DFT results

Task: estimate the PBE result for Co5Zn8 (space group I-43m).
Answer: unit cell volume 665.9 Å³ and number of formula units Z 4

Task: estimate the PET-OMat (a learned potential that was trained on PBE), at its own relaxed structure and not DFT's result for Ni2NbAl (space group Fm-3m).
Answer: unit cell volume 214.9 Å³ and number of atoms in the cell 16

Task: estimate the PBEsol result for Ni<sub>6</sub>TiSiGe<sub>3</sub> (space group P-6m2, #187).
Answer: volume of the unit cell 135.8 Å³ and number of atoms in the cell 11

Q: What does PET-OMat-S (machine-learned potential) give for rhombohedral RbGeI<sub>3</sub> (space group R3m, #160)?
A: The unit cell volume (hexagonal axes, 15 atoms) is 696.8 Å³ and the volume per atom is 46.45 Å³.

Task: estimate the r²SCAN result for Na<sub>4</sub>SnS<sub>4</sub> (space group P-42<sub>1</sub>c, #114).
Answer: unit cell volume (18 atoms) 426.8 Å³

Q: What does r²SCAN give for PbV<sub>2</sub>O<sub>7</sub> (space group Pa-3, #205)?
A: The volume of the conventional unit cell is 720.4 Å³, the number of atoms in the cell is 40 and the volume per atom is 18.01 Å³.

Q: What does r²SCAN give for NbMoB<sub>3</sub> (space group Cmcm, #63)?
A: The cell volume V is 193.2 Å³ and the number of atoms in the cell is 20.

Task: estimate the PBEsol result for La<sub>4</sub>Co<sub>2</sub>Zn<sub>2</sub>BC (space group I4/mmm, #139).
Answer: unit-cell volume 415.3 Å³ and number of formula units Z 2